DFT results

crystal; symmetry; method; real part of the dielectric constant at a wavelength of 633 nm; dielectric loss factor ε″ at 633 nm wavelength
Ca5Ag4Sn; P4/mmm; r2SCAN; -8.1; 6.7
Rh7Pt2; P-31m; r2SCAN; -35; 31
Ba2ZnSi; Amm2; r2SCAN; 5.0; 12
YAg; Pnma; r2SCAN; -6.9; 11
Rh2PtCu; I-4m2; r2SCAN; -30; 37
Ti3CoIr2; P4/mmm; r2SCAN; 13; 27
VWCr2; F-43m; r2SCAN; 4.5; 31
Th2Au; I4/mcm; r2SCAN; -20; 26
La2Pt6SiB; I4mm; r2SCAN; -7.4; 25
TiRuRh6; P4/mmm; r2SCAN; -20; 50
Zr2Ga2Al; C2/m; r2SCAN; 3.1; 21
Zr5Cd3; P4/mmm; r2SCAN; -2.6; 20
Ti2Ta2Mo3; C2/m; r2SCAN; -2.5; 23
CaLaRh4Sn2; P-6m2; r2SCAN; -4.1; 15
Ta2WMn; Fm-3m; r2SCAN; 8.8; 23
Ag6Zn3Al2; R-3m; r2SCAN; -19; 16